Task: estimate the DFT-r2SCAN result for Zn3MnS4 [I-42m].
Answer: unit-cell volume 321.9 Å³, number of atoms in the cell 16 and volume per atom 20.12 Å³

Task: estimate the DFT-PBE result for ScNbSi2 [Pmn2_1, No. 31].
Answer: unit-cell volume (Z = 2) 132.5 Å³ and volume per atom 16.56 Å³

Task: estimate the DFT-HSE06 result for Ca3Cu12SnO16 [C2/m, No. 12].
Answer: conventional cell volume (Z = 2) 695.0 Å³

Task: estimate the SevenNet-l3i5 (machine-learned potential) result for Ba6ZrO8 [Fm-3m, No. 225].
Answer: volume of the unit cell 1299 Å³, number of formula units Z 4 and volume per atom 21.65 Å³

Q: What does SevenNet-0 (machine-learned potential) give for Zn5S3Te2 [C2, No. 5]?
A: The unit-cell volume is 474.1 Å³ and the number of formula units Z is 2.

Q: What does r2SCAN+rVV10 give for LaBO3 [C2/c, No. 15]?
A: The volume of the unit cell (60 atoms) is 750.6 Å³.

Q: What does PET-OMAD-S (machine-learned potential) give for rock-salt AlAs?
A: The unit cell volume is 144.1 Å³ and the number of formula units Z is 4.

Task: estimate the r2SCAN+rVV10 result for Bi2Se3 [P2_1/m, No. 11].
Answer: volume of the unit cell (10 atoms) 305.7 Å³

Task: estimate the r2SCAN+rVV10 result for MgZrBi [P4/nmm, No. 129].
Answer: cell volume (6 atoms) 142.0 Å³

Task: estimate the MACE-MPA-0 (machine-learned potential) result for AlBP2 [R3m, No. 160].
Answer: unit cell volume (hexagonal axes, 12 atoms) 192.7 Å³ and volume per atom 16.06 Å³

Task: estimate the DFT-r2SCAN result for Nd6TaO12 [P-1].
Answer: volume of the conventional unit cell (19 atoms) 288.8 Å³

Task: estimate the PBE+D3(BJ) result for Sb2Se3 [Pnma, No. 62].
Answer: conventional cell volume 526.9 Å³ and number of atoms in the cell 20

Q: What does DFT-PBEsol give for ordered Hf0.5Ti0.5O2 [P-4m2, No. 115]?
A: The volume of the conventional unit cell (6 atoms) is 61.47 Å³.

Q: What does DFT-r2SCAN give for BaMgAu2Sn [I-4m2, No. 119]?
A: The cell volume is 255.7 Å³ and the number of atoms in the cell is 10.

Task: estimate the rSCAN result for B1 HfN.
Answer: unit-cell volume (Z = 4) 92.50 Å³

Task: estimate the PBE+D3(BJ) result for SnSSe [P-3m1, No. 164].
Answer: unit-cell volume 144.2 Å³ and number of atoms in the cell 6

Task: estimate the revTPSS result for δ′-LiAl3 [Pm-3m].
Answer: volume of the unit cell (4 atoms) 63.90 Å³

Task: estimate the SCAN+rVV10 result for CuAgB2C8N8 [F-43m].
Answer: unit cell volume (80 atoms) 1349 Å³ and volume per atom 16.86 Å³

Q: What does r2SCAN+rVV10 give for Cs4PtSn4 [P42/n]?
A: The unit cell volume (Z = 2) is 745.6 Å³.

Q: What does PET-OMat-S (machine-learned potential) give for Y2Pd2BiSb [R3m]?
A: The unit-cell volume (hexagonal axes) is 444.7 Å³ and the number of atoms in the cell is 18.

Q: What does DFT-r2SCAN give for Sr3Zn4Ga2 [C2/m, No. 12]?
A: The conventional cell volume (Z = 2) is 448.2 Å³.

Q: What does PET-OMAD-S+D3(BJ) (machine-learned potential) give for Cs2LiInCl6 [R-3m]?
A: The volume of the conventional unit cell (hexagonal axes) is 1546 Å³, the number of formula units Z is 6 and the volume per atom is 25.77 Å³.

Q: What does DFT-r2SCAN give for Au4In3Sb3 [P3m1, No. 156]?
A: The cell volume is 242.0 Å³, the number of formula units Z is 1 and the volume per atom is 24.20 Å³.

Task: estimate the MACE-MPA-0 (machine-learned potential) result for NaCdPTe4 [I-4, No. 82].
Answer: unit cell volume 548.4 Å³ and number of atoms in the cell 14

Q: What does HISS give for Ca2NiAu3Ga4 [P-4m2, No. 115]?
A: The conventional cell volume (10 atoms) is 194.6 Å³ and the volume per atom is 19.46 Å³.

Task: estimate the MACE-MPA-0 (machine-learned potential) result for Ta2WVC4 [Cmmm].
Answer: cell volume 168.0 Å³, number of atoms in the cell 16 and volume per atom 10.50 Å³

Q: What does DFT-PBEsol give for NbSiAs [P4/nmm, No. 129]?
A: The unit-cell volume (Z = 2) is 95.13 Å³.

Task: estimate the DFT-PBEsol result for MgGePAs [R3m, No. 160].
Answer: unit cell volume (hexagonal axes) 285.5 Å³ and number of atoms in the cell 12

Q: What does DFT-HSE06 give for Ba3O2S [P-3m1, No. 164]?
A: The volume of the unit cell (6 atoms) is 147.1 Å³.

Q: What does DFT-PBE give for BaSnO3 [P6_3/mmc, No. 194]?
A: The unit cell volume is 170.0 Å³ and the number of atoms in the cell is 10.

Q: What does DFT-PBEsol give for LaNi7O12 [Im-3, No. 204] (remark: doubtful)?
A: The cell volume (40 atoms) is 366.1 Å³ and the volume per atom is 9.153 Å³.

Task: estimate the MACE-MPA-0 (machine-learned potential) result for TiRuAgPt [Pmmm, No. 47].
Answer: cell volume 61.42 Å³ and number of formula units Z 1